Calculated properties

1. a-Hf0.69Sr0.31O1.69: r2SCAN+rVV10 (remark: a learned potential made the glass) electronic contribution to the dielectric constant 3.83, ε_static 17.3
2. triclinic C22H16O [P-1, #2]: r2SCAN+rVV10 hull distance 172 meV per atom, cohesive energy 5.41 eV/atom, calculated density 1.37 g/cc
3. orthorhombic Mn2Fe5Si8O24 [Pnnm, #58]: r2SCAN+U hull distance 22 meV per atom, calculated density 3.61 g/cc
4. monoclinic GeTeBr [C2/m, #12]: r2SCAN+rVV10 barycentre of the filled part of the Te 5p band referenced to the valence band edge Ev -3.03 eV, per-atom electron population of the occupied Br(4p) states 5.3, barycentre of the filled part of the Br 4p band referenced to the valence band edge Ev -2.86 eV
5. tetragonal SiGe9 [I-4m2, #119], uniaxial strain ε = -0.8% along [110]: PET-OMAD-S (machine-learned potential) lowest zone-centre optic mode frequency (negative when imaginary) 59.83 1/cm
6. orthorhombic KNaAuSb [Pmmn, #59]: r2SCAN+rVV10 K0 25 GPa
7. trigonal Zn5Te4S [P3m1, #156]: r2SCAN+rVV10 computed energy gap 0.79 eV
8. tetragonal Ca4Cd4Si3Ge [I4mm, #107]: DFT (r2SCAN) E_form -0.41 eV/atom
9. cubic ZrFeCo4 [F-43m, #216], neutral iron-on-cobalt antisite (Fe_Co), 24-atom supercell: DFT (r2SCAN) electronic DOS in a window of about ±0.4 eV centered on the Fermi energy 0.900 states/eV per atom, spin polarization near the Fermi level -56.45 %, net spin magnetisation per cell 35.34 μB, maximum site-projected spin moment 3.103 μB
10. orthorhombic Rb5GeP3 [Pnma, #62]: r2SCAN+rVV10 effective mass of electrons 1.20 m_e
11. rhombohedral CdZnTeSe(01-18) surface [R3m, #160], a half-occupied layer of CdSe termination above ZnTe, from the bulk band edges: r2SCAN+rVV10 E_vac − E_CBM 4.39 eV
12. triclinic C8H8EuNO9 [P-1, #2]: r2SCAN+rVV10 per-atom electron population of the occupied N(2p) states 2.6, barycentre of the filled part of the N 2p band referenced to the valence band edge Ev -7.05 eV, per-atom electron population of the occupied H(1s) states 0.5, barycentre of the filled part of the H 1s band referenced to the valence band edge Ev -6.32 eV, per-atom electron population of the occupied Eu(5d) states 1.1, barycentre of the filled part of the Eu 5d band referenced to the valence band edge Ev -4.17 eV
13. tetragonal Sc4PdIn3 [P4/mmm, #123]: DFT (r2SCAN) shear modulus of elasticity 35.0 GPa, E-modulus 91.4 GPa, Poisson's coefficient ν 0.31, calculated density 6.15 g/cc, bulk modulus 78.1 GPa, universal anisotropy factor AU 1.5
14. MgZnO2 [C2/c]: SevenNet-l3i5 (machine-learned potential) lowest zone-centre optic mode frequency (negative when imaginary) -107.0 1/cm
15. ZrCoBN [P4/nmm]: DFT (r2SCAN) absolute value of eQV_zz/h at the cobalt nucleus 52.5 MHz, highest zero-field quadrupole resonance frequency of the Co nuclei 11.2 MHz, electric field gradient (EFG) Vzz at boron nuclei -0.41 ×10²¹ V/m², asymmetry parameter of the electric field gradient at B 0.00, absolute value of eQV_zz/h at the boron nucleus 0.404 MHz, highest zero-field quadrupole resonance frequency of the B nuclei 0.202 MHz
16. orthorhombic CaZr2TeO8 [Cmmm, #65], oxygen vacancy (V_O), 4i site at (0, 0.32, 0): r2SCAN with HSE06 band edges number of singly occupied orbitals in the +2 charge state 0.00, number of singly occupied orbitals in the +1 charge state 1, number of singly occupied orbitals in the 0 charge state 0.00
17. tetragonal Mg2AlO4 [I4/mmm, #139]: r2SCAN+D3(BJ) electronic DOS in a window of about ±0.2 eV centered on the Fermi energy 0.555 states/eV per atom
18. cubic Nb6RhNi [Pm-3, #200]: DFT-PBEsol lowest zone-centre optic mode frequency (negative when imaginary) 108.6 1/cm, electron-phonon interaction constant lambda 0.533, electronic mean free path at T = 300 K 2.875 nm
19. hexagonal AuSn(10-10)/orthorhombic Bi2MoO6(110): r2SCAN+rVV10 (remark: this method failed a lab check: work of separation) ideal work of separation 0.58 J m-2
20. trigonal W4Se5Te3 [P3m1, #156], uniaxial strain ε = +3% along [1-100]: r2SCAN+rVV10 lowest zone-centre optic mode frequency (negative when imaginary) 13.87 1/cm
21. monoclinic Rb2Na(O2)4 [C2/m, #12]: DFT (r2SCAN) absolute value of eQV_zz/h at the sodium nucleus 1.39 MHz, highest zero-field quadrupole resonance frequency of the Na nuclei 0.737 MHz
22. cubic SrSe(100) contacted by monoclinic CuAl(001): r2SCAN+rVV10 with HSE06 band edges (remark: this method failed a lab check: a barrier's change between two metals on one substrate) electron barrier height 0.95 eV, hole barrier height 1.99 eV
23. V2O5 [Cmcm], electrons: HSE06 + SOC S (300 K, doping 1e+18 cm⁻³) -693 μV K⁻¹, S (300 K, doping 1e+19 cm⁻³) -495 μV K⁻¹, S (300 K, doping 1e+20 cm⁻³) -300 μV K⁻¹, S (300 K, doping 1e+21 cm⁻³) -120 μV K⁻¹
24. Cu3B2P2O9(HPO4)(OH)2 [Cc]: r2SCAN+U E_form -1.93 eV/atom
25. orthorhombic Hf2ZnN [Cmcm, #63]: G0W0 from r2SCAN excited-electron lifetime at 2 eV from one-shot GW 6.9 fs, G0W0 electron inelastic scattering length at 2 eV 2.8 nm, G0W0 electron inelastic scattering length at 5 eV 0.7 nm, inelastic lifetime τ of 2 eV holes in the G0W0 approximation 5.4 fs, hole λ_inel (2 eV, G₀W₀) 1.8 nm
26. orthorhombic Sc7In3 [Immm, #71]: DFT (r2SCAN) plasma frequency ωp 1.77 eV, Fermi velocity vF (rms) 2.30 ×10⁵ m/s, interconnect figure of merit ρλ 39.8 ×10⁻¹⁶ Ω m², ħω_p,min 1.61 eV, largest intraband plasma frequency 2.06 eV, resistivity scaling figure of merit ρλ for the best axis 30.9 ×10⁻¹⁶ Ω m²
27. orthorhombic ZrV2N [Cmmm, #65]: DFT-PBEsol V/N 13.1 Å^3/atom
28. monoclinic Cd5S2Se2Te(010) surface [Cm, #8], d_slab = 8.6 Å: SCAN+rVV10 computed Eg (direct) 1.793 eV
29. Y3AlTe [C2/m]: r2SCAN+rVV10 magnetic moment 0.00 μ_B/atom
30. orthorhombic Ca6Ag5In [Cmmm, #65]: DFT (r2SCAN) plasma frequency ωp 4.49 eV, Fermi velocity vF (rms) 5.42 ×10⁵ m/s, interconnect figure of merit ρλ 14.6 ×10⁻¹⁶ Ω m², ħω_p,min 3.97 eV, largest intraband plasma frequency 5.23 eV, resistivity scaling figure of merit ρλ for the best axis 11.9 ×10⁻¹⁶ Ω m²
31. Ca2NiRuGe2 [P-4m2]: DFT (r2SCAN) average Ca Bader charge 1.32 e, average Ni Bader charge -0.29 e, average Ru Bader charge -0.66 e, average Ge Bader charge -0.84 e
32. orthorhombic Ag2SbAsS4 [Imma, #74]: DFT (r2SCAN) real relative permittivity (n² − k²) at 633 nm 34, imaginary permittivity ε″ at 633 nm 24